First-principles data

According to LAK, TiTaC2 (P4/mmm) has a unit cell volume of 43.52 Å³ and a number of atoms in the cell of 4.
At the PBEsol level, Au2HfIn (Fm-3m) shows a cell volume V of 299.8 Å³, a number of formula units Z of 4 and a volume per atom of 18.74 Å³.
At the PET-OMat-S (machine-learned potential) level, SrNiO2 (Pnma) shows a unit cell volume (16 atoms) of 212.8 Å³.
According to LDA, Hg4Se3S (Cm) has a unit cell volume of 436.3 Å³, a number of formula units Z of 2 and a volume per atom of 27.27 Å³.
According to SG4, Ca2Zn3Al (Cm) has a unit cell volume (Z = 2) of 248.7 Å³.
According to PBEsol, Au5Ge3F (P1) has a unit cell volume (Z = 2) of 336.1 Å³.
According to PET-OMat-S (machine-learned potential), Li4GeO4 (P-1) has a volume of the conventional unit cell of 182.5 Å³ and a number of formula units Z of 2.
According to rigid-ion Morse (force field), Li8GeO6 (R-3) has a volume of the conventional unit cell (hexagonal axes) of 373.0 Å³, a number of formula units Z of 3 and a volume per atom of 8.288 Å³.
At the PBEsol level, NaAgFeBr4 (P2/m) shows a unit cell volume (7 atoms) of 185.6 Å³ and a volume per atom of 26.52 Å³.
According to MACE-MPA-0 (machine-learned potential), Cr3TiN (R-3m) (remark: doubtful) has a cell volume V (hexagonal axes, 15 atoms) of 171.6 Å³ and a volume per atom of 11.44 Å³.
At the rSCAN level, Hf2WSi6 (C222) shows a unit cell volume of 271.3 Å³, a number of formula units Z of 2 and a volume per atom of 15.07 Å³.
At the r2SCAN level, AgRhSe2 (R-3m) shows a volume of the unit cell (hexagonal axes, 12 atoms) of 268.0 Å³ and a volume per atom of 22.33 Å³.